ZnAl3O5 in P21/c, No. 14 / r2SCAN / density 4.55 g/cm^3 / energy relative to the most stable decomposition products 60 meV atom⁻¹ / cohesive energy Ec 5.84 eV atom⁻¹
Rb2NaNbS4 in P-1, No. 2 / r²SCAN+rVV10 / stiffness matrix element C24 -2.4 GPa / stiffness matrix element C25 -0.1 GPa / stiffness matrix element C26 3.1 GPa / stiffness matrix element C34 2.9 GPa / stiffness matrix element C35 -4.3 GPa / stiffness matrix element C36 -2.1 GPa
CrFe3Rh4 in P4/mmm, No. 123 / r2SCAN / magnetisation μ0M 1.44 T / spin polarisation at the Fermi level -23 %
In0.125Al0.875As/Al0.625Ga0.375As0.9375Sb0.0625 on GaAs(001) / HSE06 with spin–orbit coupling / band offset CBM(Al0.625Ga0.375As0.9375Sb0.0625) − CBM(In0.125Al0.875As) 0.134 eV / band offset VBM(In0.125Al0.875As) − VBM(Al0.625Ga0.375As0.9375Sb0.0625) -0.222 eV / calculated Eg(In0.125Al0.875As) 1.869 eV / calculated Eg(Al0.625Ga0.375As0.9375Sb0.0625) 1.781 eV
Au6Ge2Sb in C2/m, No. 12 / r2SCAN / bulk elastic modulus 103 GPa
TaW5 in Cmmm, No. 65 / EAM (force field) / volume 16 A^3/atom
Ba2CuAl in R3m, No. 160 / r²SCAN+rVV10 / Bader partial charge averaged over Ba sites 0.76 e / Bader partial charge averaged over Cu sites -1.30 e / Bader partial charge averaged over Al sites -0.23 e
La2FeAlO6 in I4/m, No. 87, under biaxial strain of +3% in the (001) plane / optB86b-vdW+SOC (remark: not the ground state) / largest atomic spin magnetic moment 3.946 μB / maximum on-site orbital magnetic moment (absolute value) 0.022 μB
V4O7F5 in P1, No. 1 / Meep, on r²SCAN+U with the gap of HSE06 / wire grid polarizer contrast ratio at 193 nm 24.1 dB / pass-axis transmittance of the wire grid at 193 nm 28 %
ZrNi4Zn in F-43m, (111) surface, ending in Zn over Ni / r2SCAN / WF 4.7 eV
1:2 ordered perovskite barium magnesium niobate / r²SCANh / formation energy from the elements -3.2 eV atom⁻¹
Ca2ScPuN4 in P2/m, No. 10 / r2SCAN / calculated smallest direct gap 0.85 eV / calculated energy gap including spin-orbit interaction 0.67 eV